Simulation summary

Ca5IrHg2 (Fmmm, No. 69) by DFT-r2SCAN => density 5.73 g/cm³, cohesive energy 2.77 eV/atom, states at Fermi level 0.65 per eV per atom
HfRh2Pt (P4/mmm, No. 123) by DFT-r2SCAN => density 15.72 g/cm³, cohesive energy 6.69 eV/atom, states at Fermi level 0.569 per eV per atom
K5NiGe2O8 (P-1, No. 2) by r2SCAN+U => density 2.97 g/cm³, energy above competing phases 75 meV/atom
Nb2BC (Cmcm, No. 63) by DFT-r2SCAN => density 7.52 g/cm³, energy above competing phases 32 meV/atom, cohesive energy 7.40 eV/atom, states at Fermi level 0.34 per eV per atom
CaIrGe3 (I4mm) by DFT-r2SCAN => density 7.67 g/cm³, energy above competing phases 1 meV/atom, cohesive energy 4.70 eV/atom, states at Fermi level 0.32 per eV per atom
Y3Fe2S8 (R-3m) by DFT-r2SCAN => density 3.38 g/cm³, energy above competing phases 215 meV/atom, cohesive energy 4.88 eV/atom, states at Fermi level 0.43 per eV per atom
half-Heusler TiIrSb (F-43m) by r2SCAN+rVV10 => density 10.49 g/cm³, energy above competing phases -221 meV/atom, cohesive energy 6.02 eV/atom
KZn2As2 (I4/mmm, No. 139) by DFT-PBEsol => density 4.72 g/cm³, states at Fermi level 0.28 per eV per atom
CoOsO2Cl4 (C2/m, No. 12) by DFT-r2SCAN => density 3.51 g/cm³, energy above competing phases 131 meV/atom, cohesive energy 3.75 eV/atom
Ba3AlSnF5 (R3m, No. 160) by DFT-r2SCAN => density 4.95 g/cm³, cohesive energy 4.87 eV/atom
Na2RuF6 (P-31m, No. 162) by DFT-r2SCAN => density 3.68 g/cm³, energy above competing phases 20 meV/atom, cohesive energy 4.03 eV/atom
CsCuFeF6 (C2/c) by r2SCAN+U => density 4.32 g/cm³, energy above competing phases -11 meV/atom
TiAl3 (Cmmm) by DFT-PBEsol => density 3.362 g/cm³, mean distance to the nearest neighbour 2.731 Å, lattice constant a 5.462 Å, lattice constant b 8.198 Å, lattice constant c 2.842 Å, mean distance from the Ti site to its 12 nearest neighbours 2.824 Å; vs lab value: TiAl3 (I4/mmm): density 3.4 g/cm³
AgAsS2 (R-3m, No. 166) by DFT-PBE => density 5.32 g/cm³, energy above competing phases 91 meV/atom, cohesive energy 2.94 eV/atom; vs lab value: AgAsS2 (smithite, C2/c): density 4.926 g/cm³ (calculated from measured cell, X-ray)
LaTiSbO6 (P312, No. 149) by DFT-PBE => density 5.35 g/cm³, energy above competing phases -7 meV/atom, cohesive energy 6.02 eV/atom
Nb4NiP (P4/mcc, No. 124) by DFT-r2SCAN => density 8.18 g/cm³, energy above competing phases 100 meV/atom, cohesive energy 6.13 eV/atom, states at Fermi level 0.73 per eV per atom